Calculated properties

Rb2CdGeTe4 [I-42m] | SCAN (remark: doubtful: it includes the strain energy of another functional's geometry) | E_f -0.69 eV per atom
Ba2Zn4Ge3Bi [P-4m2] | r²SCAN | Ba 5p PDOS per atom integrated over occupied states 6.0 | occupied Ba 5p band center relative to the Fermi level -13.88 eV | Zn 3d PDOS per atom integrated over occupied states 10 | occupied Zn 3d band center relative to the Fermi level -7.64 eV | Ge 4s PDOS per atom integrated over occupied states 1.8 | occupied Ge 4s band center relative to the Fermi level -8.36 eV
Li₂ZnMnCl₆ [R3] | r2SCAN+U | hull distance 39 meV/atom | volumetric mass density 2.91 g/cc
Na2TiV2Se6 [P-1] | r²SCAN | VBM offset between the two spin channels 0.16 eV | onset of opposite-spin states above the bottom of the conduction band 0.47 eV